First-principles data

MgZnTe2 [P-4m2] by DFT-r2SCAN -> cell volume V 124.6 Å³, number of formula units Z 1
KLiTa2O6 [#155] by DFT-r2SCAN -> cell volume V (hexagonal axes) 360.7 Å³, number of formula units Z 3, volume per atom 12.02 Å³
TaVSi2SbP [P4mm] by SevenNet-0 (machine-learned potential) (remark: doubtful: it relaxed to a cell whose proportions differ from the given one's by over 8%) -> cell volume V (6 atoms) 99.29 Å³
CoGe2 [#12] by DFT-r2SCAN -> cell volume V 171.2 Å³, number of formula units Z 4
ZnIn2Ge3O10 [#38] by DFT-r2SCAN -> cell volume V (Z = 2) 416.3 Å³, volume per atom 13.01 Å³
CoAgAl [#107] by DFT-PBE -> cell volume V (6 atoms) 83.95 Å³
Ba3PbZr2O9 [#164] by DFT-r2SCAN -> cell volume V (15 atoms) 226.9 Å³
VNi [#65] by DFT-PBEsol -> cell volume V (Z = 4) 92.68 Å³
TaPt3 [#11] by r2SCAN+rVV10 -> cell volume V (16 atoms) 247.0 Å³, volume per atom 15.44 Å³
TaSi5C6 [#156] by MS-B86bl -> cell volume V (Z = 1) 133.2 Å³
Cs2TlIrBr6 [#225] by DFT-r2SCAN -> cell volume V (40 atoms) 1415 Å³, volume per atom 35.37 Å³
Y2Pd3AuZn10 [#8] by DFT-PBEsol -> cell volume V (32 atoms) 533.4 Å³, volume per atom 16.67 Å³